Computed values

tetragonal AgInS2 was studied in HSEsol, where its cell volume equals 381.6 Å³, its number of formula units Z equals 4 and its volume per atom equals 23.85 Å³.

Within LDA, trigonal ordered Hf0.5Ti0.5SeTe (P3m1) is found to have a volume of the unit cell of 143.5 Å³ and a number of atoms in the cell of 6.